According to r²SCAN, TlRbCs2F4 [No. 10] has a formation energy of -2.59 eV/atom. According to SCAN, manganese distannide [No. 140] (+1.6% [001] uniaxial strain) has a magnetic moment per atom of 0.82 μB per atom. According to PBE0-1/3, Li4NaNBr2 [No. 166] has an elastic tensor component C33 of 66.65 GPa, an elastic tensor component C44 of 23.49 GPa, a Poisson's ratio (Voigt–Reuss–Hill average) of 0.243, a speed of sound (longitudinal, polycrystalline) of 4.734 km/s, a v_t (polycrystal) of 2.759 km/s and a Debye temperature from elastic wave velocities of 359.0 K. At the LDA level, an AlBa2(110) slab [No. 12] (8.8 Å thick film) shows a density of states N(E) averaged over approximately E_F ± 0.2 eV of 1.268 states/eV per atom.